DFT results

Crystal & Space group & Method & Result \\
\hline
orthorhombic ordered CaIn$_{0.5}$Al$_{0.5}$ & Amm2, #38 & r2SCAN meta-GGA & hull distance 52 meV per atom; E$_{coh}$ 2.95 eV per atom; D(E$_{F}$) 0.41 per eV per atom; bare linear specific-heat coefficient γ$_{b}$ 1.94 mJ/(mol K²); density ρ 3.21 g/cc \\
monoclinic Sr$_{8}$Sn$_{2}$Ge & C2/m, #12 & r2SCAN meta-GGA & hull distance 95 meV per atom; E$_{coh}$ 2.74 eV per atom; D(E$_{F}$) 0.35 per eV per atom; bare linear specific-heat coefficient γ$_{b}$ 9.2 mJ/(mol K²); density ρ 3.86 g/cc; formation energy with SOC -0.493 eV per atom \\
cubic MgTaRuRh & F$\bar{4}$3m, #216 & r2SCAN meta-GGA & hull distance 0.0 meV per atom; E$_{coh}$ 5.93 eV per atom; D(E$_{F}$) 0.08 per eV per atom; bare linear specific-heat coefficient γ$_{b}$ 0.72 mJ/(mol K²); density ρ 11.28 g/cc; formation energy with SOC -0.580 eV per atom \\
tetragonal Pt$_{2}$Rh & I4/mmm, #139 & PBEsol+DMFT & Sommerfeld constant 16.491 mJ/(mol K²) \\
rhombohedral AgAsO$_{3}$ & R$\bar{3}$, #148 & r2SCAN, harmonic & upper-to-lower edge frequency ratio of the lowest phonon band gap (r2SCAN, 1 if no gap) 1.03; zero-point vibrational energy (ZPVE) from the r2SCAN meta-GGA 69.1 meV per atom; S$_{vib}$(298 K, r2SCAN) 106.0 J/(mol K) \\
orthorhombic La$_{4}$RuSn$_{3}$ & Pmm2, #25 & r2SCAN meta-GGA & hull distance 86 meV per atom; E$_{coh}$ 4.70 eV per atom; D(E$_{F}$) 0.57 per eV per atom; bare linear specific-heat coefficient γ$_{b}$ 10.72 mJ/(mol K²); density ρ 6.94 g/cc; formation energy with SOC -0.730 eV per atom \\
tetragonal SrCuSeF & P4/nmm, #129 & r2SCAN meta-GGA & constant-volume heat capacity at 50 K 36.0 J/(mol K); constant-volume heat capacity at 100 K 67.2 J/(mol K); constant-volume heat capacity at 200 K 88.4 J/(mol K); constant-volume heat capacity at 298 K 94.4 J/(mol K); constant-volume heat capacity at 600 K 98.4 J/(mol K); constant-volume heat capacity at 1000 K 99.2 J/(mol K) \\
orthorhombic C$_{5}$H$_{3}$N$_{3}$ & P2$_{1}$2$_{1}$2$_{1}$, #19 & r2SCAN+rVV10 & vibrational entropy at 50 K 19 J/(mol K); vibrational entropy at 100 K 50 J/(mol K); vibrational entropy at 200 K 97 J/(mol K); vibrational entropy at 298 K 136 J/(mol K); vibrational entropy at 600 K 238 J/(mol K); vibrational entropy at 1000 K 341 J/(mol K) \\
Mg5MnSe6 & C2/m & r2SCAN meta-GGA & vibrational entropy at 50 K 35 J/(mol K); vibrational entropy at 100 K 133 J/(mol K); vibrational entropy at 200 K 296 J/(mol K); vibrational entropy at 298 K 407 J/(mol K); vibrational entropy at 600 K 610 J/(mol K); vibrational entropy at 1000 K 762 J/(mol K) \\
orthorhombic CsSm$_{2}$CuSe$_{4}$ & Cmcm, #63 & r2SCAN+rVV10 & vibrational entropy at 50 K 52.0 J/(mol K); vibrational entropy at 100 K 138.4 J/(mol K); vibrational entropy at 200 K 258.4 J/(mol K); vibrational entropy at 298 K 334.4 J/(mol K); vibrational entropy at 600 K 472.0 J/(mol K); vibrational entropy at 1000 K 573.6 J/(mol K) \\
HfAu & P4/nmm & PET-OMAD-S (machine-learned potential) & lowest optical-branch frequency at the BZ center (negative for an imaginary mode) 95.03 cm⁻¹; isotropically averaged linear thermal expansion coefficient (TEC) at 300 K 9.411 ppm/°C; average Grüneisen parameter at 300 K 1.886; Cp (300 K) 49.46 J/(mol K); entropy at 298.15 K 85.40 J/(mol K) \\
triclinic ordered Hf$_{0.5}$Ti$_{0.5}$O$_{2}$ & P1, #1 & r2SCAN meta-GGA & vibrational entropy at 50 K 3.3 J/(mol K); vibrational entropy at 100 K 12.3 J/(mol K); vibrational entropy at 200 K 34.2 J/(mol K); vibrational entropy at 298 K 54.3 J/(mol K); vibrational entropy at 600 K 98.7 J/(mol K); vibrational entropy at 1000 K 135.0 J/(mol K) \\